{"formula": "Fe2TiO5", "sg": "Cmc21, No. 36", "xc": "LAK", "magnetic moment [μB/formula unit]": 0.00}
{"formula": "MnVSe3F", "sg": "P1, No. 1", "xc": "r²SCAN+rVV10", "remark": "the magnetic order is undecided", "total spin moment [μB/formula unit]": 4.37}
{"formula": "Ti3IrCo2", "sg": "P4/mmm, No. 123", "xc": "HSE06", "magnetic moment per formula unit [μB]": 2.54}
{"formula": "Li2UI6", "sg": "P-31m", "xc": "r²SCAN+rVV10", "magnetic moment per formula unit [μB]": 0.00}
{"formula": "Sc17Ti4Ta4C21", "sg": "P-1, No. 2", "xc": "r2SCAN", "remark": "the magnetic order is undecided", "total magnetic moment [μB per formula unit]": 0.87}
{"formula": "Ni5Cu", "sg": "P-6m2, No. 187", "xc": "PBEsol", "remark": "other calculations of this phase find no net moment", "total magnetic moment [μB per formula unit]": 2.79}
{"formula": "UHfC2", "sg": "R-3m, No. 166", "xc": "r2SCAN", "total spin moment per formula unit [μB]": 0.00}
{"formula": "PbFe2HfO6", "sg": "R3, No. 146", "xc": "HSE03", "total magnetic moment [μB per formula unit]": 0.00}
{"formula": "Fe5Ga", "sg": "P4/mmm, No. 123", "xc": "HSE06", "remark": "another spin order may be lower", "net magnetic moment [μB per formula unit]": 13.77}
{"formula": "CaO2", "sg": "Pa-3, No. 205", "xc": "r2SCAN", "magnetic moment [μB per formula unit]": 0.00}
{"formula": "Lu2CoAl3", "sg": "P63/mmc", "xc": "r2SCAN", "total magnetic moment [μB per formula unit]": 0.00}
{"formula": "chalcopyrite BeSiP2", "xc": "HSE06", "magnetic moment per formula unit [μB]": 0.00}